compound & space group & theory & result \\
\hline
Sr4BaS5 & I4/mmm & DFT-HSE06 & unit cell volume 573.2 Å³; number of formula units Z 2 \\
orthorhombic YCo5P3 & Pnma, orthorhombic & DFT-r2SCAN & unit cell volume (36 atoms) 433.8 Å³; volume per atom 12.05 Å³ \\
tetragonal LaIrSbO & P4/nmm, tetragonal & DFT-r2SCAN & unit cell volume (8 atoms) 160.8 Å³ \\
rhombohedral Rb2K2MgP2 & R-3m, rhombohedral & r2SCAN+rVV10 & unit cell volume (hexagonal axes) 802.2 Å³; number of formula units Z 3 \\